LiZrCu₂Au₂ [Imm2, No. 44] / HSE / average DOS within approximately ±0.4 eV of the Fermi level: 0.434 states/eV per atom